Calculated properties

rev-vdW-DF2 predicts that Pt2SeS3 [P-3m1] has an excess enthalpy over a mechanical mixture of P-3m1 PtS2 and P-3m1 PtSe2 of 3.499 meV atom⁻¹.